Au2S (Pn-3m) was studied in r2SCAN, where its G equals 5 GPa and its modulus of elasticity in tension equals 14 GPa.

hexagonal Ba₅In₃Ga₂Sn (P-6m2, No. 187) was studied in r2SCAN, where its G equals 18.9 GPa, its modulus of elasticity in tension equals 47.1 GPa, its Poisson's ratio equals 0.25, its ρ_calc equals 5.67 g/cm³, its bulk modulus B equals 31.1 GPa and its AU equals 0.12.

LaAgO (P4/nmm) was studied in r2SCAN, where its G equals 22.2 GPa, its modulus of elasticity in tension equals 59.7 GPa, its Poisson's ratio equals 0.34, its ρ_calc equals 6.80 g/cm³, its bulk modulus B equals 62.4 GPa and its AU equals 1.9.

orthorhombic Sr₂ZnZrSe₅ (Cmc2₁, No. 36) was studied in r2SCAN+rVV10, where its G equals 27.5 GPa, its modulus of elasticity in tension equals 69.4 GPa, its Poisson's ratio equals 0.26, its ρ_calc equals 5.26 g/cm³, its bulk modulus B equals 47.7 GPa and its AU equals 0.41.

Within r2SCAN, rhombohedral Ag₆AlF₁₂ (R-3, No. 148) is found to have a G of 13.4 GPa, a modulus of elasticity in tension of 37.6 GPa, a Poisson's ratio of 0.41, a ρ_calc of 5.69 g/cm³, a bulk modulus B of 64.2 GPa and an AU of 0.66.

Within r2SCAN, rhombohedral HfRh₄Zn₃ (R-3m, No. 166) is found to have a G of 75.9 GPa, a modulus of elasticity in tension of 202 GPa, a Poisson's ratio of 0.33, a ρ_calc of 11.5 g/cm³, a bulk modulus B of 196 GPa and an AU of 0.47.

Within r2SCAN, orthorhombic LiY(CN₂)₂ (Pbcn, No. 60) is found to have a G of 15.2 GPa, a modulus of elasticity in tension of 40.5 GPa, a Poisson's ratio of 0.33, a ρ_calc of 2.78 g/cm³, a bulk modulus B of 30.1 GPa and an AU of 7.9.

Within r2SCAN, NbNiAuAl (P4mm) is found to have a G of 58.2 GPa, a modulus of elasticity in tension of 158 GPa, a Poisson's ratio of 0.35, a ρ_calc of 10.6 g/cm³, a bulk modulus B of 179 GPa and an AU of 1.7.

orthorhombic Ba₂SrBiO₅ (Cmc2₁, No. 36) was studied in r2SCAN, where its G equals 30.4 GPa, its modulus of elasticity in tension equals 79.7 GPa, its Poisson's ratio equals 0.31, its ρ_calc equals 6.58 g/cm³, its bulk modulus B equals 66.2 GPa and its AU equals 0.54.

orthorhombic LaRhGe (Pnma, No. 62) was studied in r2SCAN, where its G equals 50 GPa and its modulus of elasticity in tension equals 128 GPa.

hexagonal Y₅Sb₃ (P6₃/mcm, No. 193) was studied in r2SCAN+rVV10, where its G equals 43.0 GPa, its modulus of elasticity in tension equals 108 GPa, its Poisson's ratio equals 0.25, its ρ_calc equals 6.15 g/cm³, its bulk modulus B equals 71.3 GPa and its AU equals 0.09.

Within r2SCAN, D019 Mn₃Ge is found to have a G of 61 GPa.

Within r2SCAN+U, orthorhombic CsFeMoO₅ (Pnma, No. 62) is found to have a G of 11 GPa and a modulus of elasticity in tension of 27 GPa.

Within r2SCAN, Cu3Au-type ZrIr₃ is found to have a G of 166 GPa, a modulus of elasticity in tension of 417 GPa, a Poisson's ratio of 0.26, a ρ_calc of 17.9 g/cm³, a bulk modulus B of 290 GPa and an AU of 0.52.

Within r2SCAN, cubic Li₂AgSn (F-43m, No. 216) is found to have a G of 26 GPa and a modulus of elasticity in tension of 66 GPa.

As measured, FeBO3 (R-3c) has a shear modulus of 115.1 GPa (trigonal, 298 K, Hill average of single-crystal stiffnesses, Brillouin scattering). calcite-type ferric borate was studied in r2SCAN+U+rVV10, where its G equals 105 GPa and its modulus of elasticity in tension equals 269 GPa.